First-principles data

tetragonal Y2AsO2 (I4/mmm, No. 139)
functional: r²SCAN+SOC
electronic density of states near the Fermi level (within about 0.2 eV): 0.151 states/eV per atom

hexagonal LaPdAl (P-6m2, No. 187)
functional: HSE06
electronic density of states near the Fermi level (within about 0.2 eV): 0.642 states/eV per atom
average v_F: 5.407 10⁵ m/s

WC-type zirconium monotelluride, uniaxial strain ∥ [1-100]: -1.5%
functional: r2SCAN
electronic density of states near the Fermi level (within about 0.2 eV): 0.138 states/eV per atom
strain energy: 1.661 meV/atom
uniaxial tensile stress (negative in compression): -1.498 GPa

(11-20)-oriented trigonal Ni7Cu2 surface (P-31m, No. 162), film 8.5 angstroms in thickness
functional: HSE06
remark: doubtful: the cells may be in different spin or electronic states, so their differences needn't come from the stated change
electronic density of states near the Fermi level (within about 0.2 eV): 0.237 states/eV per atom
spin polarisation in the vicinity of the Fermi level: -17.60 %
largest local magnetic moment (spin contribution): 1.007 Bohr magnetons